Computed values

InHf$_{4}$N$_{2}$S in #187 by r²SCAN -> E_above_hull 77 meV/atom, cohesion energy 6.44 eV per atom, total DOS at the Fermi energy 0.30 per eV per atom, unrenormalized Sommerfeld coefficient γ$_{0}$ 5.68 mJ/(mol K²), D$_{calc}$ 11.88 g/cc, E$_{form}$ (SOC) -1.392 eV per atom
Hf$_{4}$NbIr$_{3}$ in #139 by r²SCAN -> E_above_hull 40 meV/atom, cohesion energy 7.46 eV per atom, total DOS at the Fermi energy 0.42 per eV per atom, unrenormalized Sommerfeld coefficient γ$_{0}$ 7.84 mJ/(mol K²), D$_{calc}$ 16.27 g/cc, E$_{form}$ (SOC) -0.805 eV per atom
Mg7In12Sn in R-3 by r²SCAN -> E_above_hull 67 meV/atom, cohesion energy 2.26 eV per atom, total DOS at the Fermi energy 0.42 per eV per atom, unrenormalized Sommerfeld coefficient γ$_{0}$ 19.6 mJ/(mol K²), D$_{calc}$ 5.67 g/cc, E$_{form}$ (SOC) -0.057 eV per atom
TaRhB$_{3}$ in #63 by r²SCAN -> E_above_hull 19 meV/atom, cohesion energy 7.00 eV per atom, total DOS at the Fermi energy 0.20 per eV per atom, unrenormalized Sommerfeld coefficient γ$_{0}$ 2.40 mJ/(mol K²), D$_{calc}$ 11.22 g/cc, E$_{form}$ (SOC) -0.599 eV per atom
Mg$_{3}$In$_{2}$Sn$_{6}$ in #2 by r²SCAN -> E_above_hull 153 meV/atom, cohesion energy 2.63 eV per atom, total DOS at the Fermi energy 0.43 per eV per atom, unrenormalized Sommerfeld coefficient γ$_{0}$ 11.1 mJ/(mol K²), D$_{calc}$ 6.00 g/cc, E$_{form}$ (SOC) 0.049 eV per atom
Ca$_{2}$NiIr$_{2}$ in #71 by r²SCAN -> E_above_hull 34 meV/atom, cohesion energy 5.01 eV per atom, total DOS at the Fermi energy 0.43 per eV per atom, unrenormalized Sommerfeld coefficient γ$_{0}$ 5.10 mJ/(mol K²), D$_{calc}$ 8.83 g/cc, E$_{form}$ (SOC) -0.395 eV per atom
NiPt$_{8}$Ga$_{2}$ in #12 by r²SCAN -> E_above_hull 87 meV/atom, cohesion energy 5.37 eV per atom, total DOS at the Fermi energy 0.74 per eV per atom, unrenormalized Sommerfeld coefficient γ$_{0}$ 19.1 mJ/(mol K²), D$_{calc}$ 17.96 g/cc, E$_{form}$ (SOC) -0.273 eV per atom
ordered Nb$_{3}$In$_{0.75}$Ga$_{0.25}$ in #47 by r²SCAN -> E_above_hull 39 meV/atom, cohesion energy 5.55 eV per atom, total DOS at the Fermi energy 1.38 per eV per atom, unrenormalized Sommerfeld coefficient γ$_{0}$ 13.04 mJ/(mol K²), D$_{calc}$ 8.66 g/cc
CaPtAu in Imma by r²SCAN -> E_above_hull 49 meV/atom, cohesion energy 4.57 eV per atom, total DOS at the Fermi energy 0.29 per eV per atom, unrenormalized Sommerfeld coefficient γ$_{0}$ 2.01 mJ/(mol K²), D$_{calc}$ 12.11 g/cc, E$_{form}$ (SOC) -0.842 eV per atom
Y$_{2}$NiAu$_{3}$Al$_{4}$ in #115 by r²SCAN -> E_above_hull 60 meV/atom, cohesion energy 4.49 eV per atom, total DOS at the Fermi energy 0.48 per eV per atom, unrenormalized Sommerfeld coefficient γ$_{0}$ 11.3 mJ/(mol K²), D$_{calc}$ 8.31 g/cc, E$_{form}$ (SOC) -0.766 eV per atom
NbCrGa in #38 by r²SCAN -> E_above_hull 127 meV/atom, cohesion energy 4.41 eV per atom, total DOS at the Fermi energy 0.65 per eV per atom, unrenormalized Sommerfeld coefficient γ$_{0}$ 4.59 mJ/(mol K²), D$_{calc}$ 7.88 g/cc
NdCu3Ru4O12 in Im-3 by r2SCAN+U -> E_above_hull 22 meV/atom, total DOS at the Fermi energy 0.28 per eV per atom, unrenormalized Sommerfeld coefficient γ$_{0}$ 13.2 mJ/(mol K²), D$_{calc}$ 7.38 g/cc, non-4f contribution to the total magnetic moment 8 μB per formula unit
Co$_{4}$Rh in #87 by r²SCAN -> E_above_hull 25 meV/atom, cohesion energy 4.86 eV per atom, total DOS at the Fermi energy 0.75 per eV per atom, unrenormalized Sommerfeld coefficient γ$_{0}$ 8.85 mJ/(mol K²), D$_{calc}$ 9.66 g/cc
Rh$_{3}$As$_{2}$ in #11 by r²SCAN -> E_above_hull 91 meV/atom, cohesion energy 4.85 eV per atom, total DOS at the Fermi energy 0.40 per eV per atom, unrenormalized Sommerfeld coefficient γ$_{0}$ 4.75 mJ/(mol K²), D$_{calc}$ 8.65 g/cc
PdAg$_{9}$Au$_{2}$ in #123 by r²SCAN -> E_above_hull 0.0 meV/atom, cohesion energy 3.13 eV per atom, total DOS at the Fermi energy 0.21 per eV per atom, unrenormalized Sommerfeld coefficient γ$_{0}$ 6.0 mJ/(mol K²), D$_{calc}$ 11.93 g/cc, E$_{form}$ (SOC) -0.065 eV per atom
BaCoSi$_{2}$ in #166 by r²SCAN -> E_above_hull 88 meV/atom, cohesion energy 4.44 eV per atom, total DOS at the Fermi energy 0.41 per eV per atom, unrenormalized Sommerfeld coefficient γ$_{0}$ 3.84 mJ/(mol K²), D$_{calc}$ 5.18 g/cc
SrLa2Mg9 in R-3m by r²SCAN -> E_above_hull 35 meV/atom, cohesion energy 2.19 eV per atom, total DOS at the Fermi energy 0.79 per eV per atom, unrenormalized Sommerfeld coefficient γ$_{0}$ 22.4 mJ/(mol K²), D$_{calc}$ 2.87 g/cc
Sr$_{6}$Rh$_{2}$Sn in #71 by r²SCAN -> E_above_hull 39 meV/atom, cohesion energy 3.12 eV per atom, total DOS at the Fermi energy 0.32 per eV per atom, unrenormalized Sommerfeld coefficient γ$_{0}$ 6.75 mJ/(mol K²), D$_{calc}$ 4.64 g/cc, E$_{form}$ (SOC) -0.347 eV per atom
Ce$_{3}$PbSn$_{6}$ in #65 by r²SCAN -> E_above_hull 5 meV/atom, cohesion energy 4.04 eV per atom, total DOS at the Fermi energy 0.65 per eV per atom, unrenormalized Sommerfeld coefficient γ$_{0}$ 15.2 mJ/(mol K²), D$_{calc}$ 7.97 g/cc, E$_{form}$ (SOC) -0.614 eV per atom
SrPt$_{2}$Sb$_{2}$ in #139 by r²SCAN -> E_above_hull 100 meV/atom, cohesion energy 4.40 eV per atom, total DOS at the Fermi energy 0.36 per eV per atom, unrenormalized Sommerfeld coefficient γ$_{0}$ 4.30 mJ/(mol K²), D$_{calc}$ 9.92 g/cc, E$_{form}$ (SOC) -0.709 eV per atom [measured: SrPt2Sb2 (possible derivative of CaBe2Ge2 type, structure unresolved): Sommerfeld coefficient = 9.2 mJ/(mol K²) (polycrystal, specific heat)]
AuSb2P in Cm by r²SCAN -> E_above_hull 118 meV/atom, cohesion energy 2.94 eV per atom, total DOS at the Fermi energy 0.31 per eV per atom, unrenormalized Sommerfeld coefficient γ$_{0}$ 2.92 mJ/(mol K²), D$_{calc}$ 8.46 g/cc, E$_{form}$ (SOC) 0.031 eV per atom
Au2SbF8 in C2/m by r2SCAN+rVV10 -> E_above_hull 72 meV/atom, cohesion energy 3.29 eV per atom, total DOS at the Fermi energy 0.06 per eV per atom, unrenormalized Sommerfeld coefficient γ$_{0}$ 1.5 mJ/(mol K²), D$_{calc}$ 7.10 g/cc, E$_{form}$ (SOC) -1.697 eV per atom
La$_{2}$WC$_{2}$ in #136 by r²SCAN -> E_above_hull 0.0 meV/atom, cohesion energy 6.48 eV per atom, total DOS at the Fermi energy 0.60 per eV per atom, unrenormalized Sommerfeld coefficient γ$_{0}$ 7.05 mJ/(mol K²), D$_{calc}$ 8.87 g/cc, E$_{form}$ (SOC) -0.266 eV per atom
FeIr$_{3}$ in #194 by r²SCAN -> E_above_hull 40 meV/atom, cohesion energy 6.58 eV per atom, total DOS at the Fermi energy 0.78 per eV per atom, unrenormalized Sommerfeld coefficient γ$_{0}$ 7.40 mJ/(mol K²), D$_{calc}$ 19.09 g/cc, E$_{form}$ (SOC) -0.079 eV per atom [measured: FeIr3 (chengdeite, Pm-3m): density = 19.3 g/cm³ (X-ray density)]